Within DFT-r2SCAN, Zn₂Pd₄Ca [Fmmm] is found to have a 400–700 nm absorption cross section per volume of a sphere in water in the small-particle limit of 20 μm²/μm³ and a 700–1350 nm absorption cross section per volume of a sphere in water in the small-particle limit of 5.1 μm²/μm³.